DFT results

r2SCAN meta-GGA predicts that MgSnN2 (space group R-3m) has a magnetic moment of 0.00 μB/formula unit.

r2SCAN+U gives Cs2RbCuF6 (space group Fm-3m) a magnetic moment of 0.00 μB/formula unit.

DFT (PBEsol) gives V4FeIr5 (space group P4/mmm) (remark: other calculations of this phase find no net moment) a magnetic moment of 2.24 μB/formula unit.

r2SCAN meta-GGA gives TbPt2In (space group P63/mmc) (remark: other calculations of this phase find no net moment) a magnetic moment of 6.14 μB/formula unit.

N12 gives half-Heusler ErNiBi (space group F-43m) (remark: other calculations of this phase find no net moment) a magnetic moment of 2.68 μB/formula unit.

HSE06 hybrid DFT predicts that TiVO4 (space group P2_1/c) (remark: other calculations of this phase find no net moment) has a magnetic moment of 1.00 μB/formula unit.

r2SCAN+rVV10 predicts that Tl2ThCl6 (space group P312) has a magnetic moment of 0.00 μB/formula unit.

r2SCAN meta-GGA predicts that Ba2GaTaO6 (space group P-3m1) has a magnetic moment of 0.00 μB/formula unit.

r2SCAN meta-GGA predicts that Bi8Al2CrSi9O36 (space group P1) has a magnetic moment of 0.00 μB/formula unit.

HSE03 gives In2MnGeTe5 (space group P3m1) (remark: another spin order may be lower) a magnetic moment of 4.99 μB/formula unit.

r2SCAN meta-GGA predicts that YC (space group Cm) has a magnetic moment of 0.1 μB/formula unit.

r2SCAN+U gives CrB2O4 (space group P2_1/c) a magnetic moment of 0.00 μB/formula unit.

PBEsol+SOC predicts that MnTe (space group F-43m) (remark: not the ground state) has a magnetic moment of 4.96 μB/formula unit.

DFT (PBEsol) predicts that Mn5Co4Pd (space group P4/m) (remark: another spin order may be lower) has a magnetic moment of 20.99 μB/formula unit.

r2SCAN+rVV10 gives Tl8Al4Si2Te3S11 (space group P1) a magnetic moment of 0.00 μB/formula unit.

r2SCAN+rVV10 predicts that Ga2S3 (space group R3m) has a magnetic moment of 0.00 μB/formula unit.

DFT (PBE) gives PdPtNi2 (space group Pmm2) (remark: another spin order may be lower) a magnetic moment of 2.31 μB/formula unit.

PBE+U predicts that FeVOF5 (space group P3_1) (remark: another spin order may be lower) has a magnetic moment of 2.0 μB/formula unit.

r2SCAN meta-GGA predicts that Mg3Ag2 (space group P4_132) has a magnetic moment of 0.00 μB/formula unit.

r2SCAN meta-GGA gives AgZnSbTe4 (space group I-4) a magnetic moment of 0.00 μB/formula unit.

r2SCAN+SOC predicts that La2CrRu3P4 (space group P-4m2) (remark: another spin order may be lower) has a magnetic moment of 2.98 μB/formula unit.

r2SCAN meta-GGA predicts that Mn5Fe2Pt7 (space group P4/mmm) (remark: not the ground state) has a magnetic moment of 30.11 μB/formula unit.

r2SCAN meta-GGA gives LiNb3O4 (space group P-4m2) (remark: the magnetic order is undecided) a magnetic moment of 0.00 μB/formula unit.

revTPSS predicts that FePt2Pd (space group P4/mmm) (remark: other calculations of this phase find no net moment) has a magnetic moment of 4.49 μB/formula unit.